tetragonal perovskite TiSnO3 (P4mm), (210) surface, ending in half a plane of SnO over TiO2, from the bulk band edges | hybrid DFT (HSE06) | surface electron affinity: 3.6 eV
Sm2SCl4(110) surface (C2/c), terminated by Cl over SmCl2, from the bulk band edges | DFT (r2SCAN) (remark: 4f levels left out) | surface electron affinity: 2.7 eV